r2SCAN run on Al3 Ge2 Hf3 Mn1 (space group P-62m) (remark: metallic, and in good metals electrons carry most of the heat) finished: bulk modulus divided by modulus of rigidity = 1.51, P-wave velocity V_P = 5.22 km s⁻¹, transverse wave speed c_T = 3.09 km s⁻¹, average sound velocity = 3.42 km s⁻¹, Debye temperature = 399 K, κ_min = 0.97 W/m·K
r2SCAN run on Cr3 Ga1 Se5 (space group C2/m) finished: μ_0M = 0.52 T
r²SCAN+rVV10 run on La3P2S (space group Immm) finished: worst-axis resistivity scaling figure of merit ρ_0 × λ = 30.1 ×10⁻¹⁶ Ω m²
rVV10 run on Br6 Pb2 Sn1 (space group R-3m), 2 GPa finished: average volume per atom = 32.5 A^3/atom
r²SCAN+U run on Rb3NiF7 (space group P4/mbm) finished: C11 = 36.8 GPa, C12 = 29.4 GPa, C13 = 22.5 GPa, C33 = 61.6 GPa, C44 = 20.4 GPa, C66 = 20.7 GPa
r2SCAN run on N4 Pa1 Pu2 Zr1 (space group P2/m) finished: average volume per atom = 14.4 A^3/atom
r²SCAN+rVV10 run on Mn1 S4 Ta1 (space group P2/m) finished: plasma frequency ω_p = 2.26 eV, RMS Fermi velocity = 3.70 ×10⁵ m/s, ρ·λ = 38.4 ×10⁻¹⁶ Ω m², smallest principal plasma frequency = 1.04 eV, maximum plasma frequency = 2.97 eV, figure of merit ρλ along the optimal transport axis = 22.8 ×10⁻¹⁶ Ω m²
HSE06 run on Ba3 Ca1 O6 Pd1 (space group R-3c), (02-21)-oriented surface, terminated by O over BaCa, from the bulk band edges finished: surface ionization energy = 5.15 eV